Rh4Zn3Sn (P4/mmm); r2SCAN meta-GGA; electronic density of states N(E$_F$) with SO coupling 0.30 per eV per atom
SnLaSi (Cmcm); r2SCAN meta-GGA; electronic density of states N(E$_F$) with SO coupling 0.43 per eV per atom
Ca2Pt4ZnGe3 (P-4m2); r2SCAN meta-GGA; electronic density of states N(E$_F$) with SO coupling 0.51 per eV per atom
Au$_2$Pd$_7$Y$_3$ (R-3m); r2SCAN meta-GGA; electronic density of states N(E$_F$) with SO coupling 0.42 per eV per atom
PtRhV$_2$ (P4/mmm); r2SCAN meta-GGA; electronic density of states N(E$_F$) with SO coupling 0.77 per eV per atom; SOC-corrected cohesive energy 5.46 eV atom⁻¹
Na6Au2Ga (R-3m); r2SCAN meta-GGA; electronic density of states N(E$_F$) with SO coupling 0.40 per eV per atom
Y$_6$Si$_2$TeS$_3$ (C2/m); r2SCAN meta-GGA; electronic density of states N(E$_F$) with SO coupling 0.28 per eV per atom
Ir$_3$FeLa$_2$P$_4$ (P-4m2); r2SCAN meta-GGA; electronic density of states N(E$_F$) with SO coupling 0.49 per eV per atom; SOC-corrected cohesive energy 5.56 eV atom⁻¹
Ag$_2$SrNa$_2$Sb$_2$ (R-3m); r2SCAN+rVV10; electronic density of states N(E$_F$) with SO coupling 0.008 per eV per atom
PtNi$_3$Ca$_2$Si$_4$ (P-4m2); r2SCAN meta-GGA; electronic density of states N(E$_F$) with SO coupling 0.47 per eV per atom; SOC-corrected cohesive energy 4.89 eV atom⁻¹
Zn$_2$Hf$_4$CN (P-3m1); r2SCAN meta-GGA; electronic density of states N(E$_F$) with SO coupling 0.45 per eV per atom; SOC-corrected cohesive energy 5.75 eV atom⁻¹
Sn$_3$Pd$_{12}$Ta (P4/mmm); r2SCAN meta-GGA; electronic density of states N(E$_F$) with SO coupling 0.17 per eV per atom
Au$_3$La$_2$Ge (Fmmm); r2SCAN meta-GGA; electronic density of states N(E$_F$) with SO coupling 0.57 per eV per atom
Sn$_3$Au$_7$ (C2/m); r2SCAN meta-GGA; electronic density of states N(E$_F$) with SO coupling 0.37 per eV per atom
Sc$_5$Ge$_2$Sb (I4/mcm); r2SCAN meta-GGA; electronic density of states N(E$_F$) with SO coupling 0.67 per eV per atom
PtRh$_3$Co (Cmcm); r2SCAN meta-GGA; electronic density of states N(E$_F$) with SO coupling 1.27 per eV per atom; SOC-corrected cohesive energy 5.11 eV atom⁻¹
Ca3Ga2Sn4 (C2/m); r2SCAN meta-GGA; electronic density of states N(E$_F$) with SO coupling 0.22 per eV per atom
In$_2$Au$_5$ (C2/m); r2SCAN meta-GGA; electronic density of states N(E$_F$) with SO coupling 0.28 per eV per atom
SnGaSr$_2$As (P2$_1$/m); r2SCAN+rVV10; electronic density of states N(E$_F$) with SO coupling 0.03 per eV per atom
SnFe$_3$ (Pmmn); r2SCAN meta-GGA; electronic density of states N(E$_F$) with SO coupling 0.53 per eV per atom
Ti12Al3Sn (Pmmm); r2SCAN meta-GGA; electronic density of states N(E$_F$) with SO coupling 1.02 per eV per atom
IrCoHfMg (F-43m); r2SCAN meta-GGA; electronic density of states N(E$_F$) with SO coupling 0.35 per eV per atom; SOC-corrected cohesive energy 5.24 eV atom⁻¹
Cu$_2$CeBa$_2$Te$_5$ (C2/m); r2SCAN+rVV10; electronic density of states N(E$_F$) with SO coupling 0.70 per eV per atom
In$_3$Pt$_{12}$Pd (P4/mmm); r2SCAN meta-GGA; electronic density of states N(E$_F$) with SO coupling 0.81 per eV per atom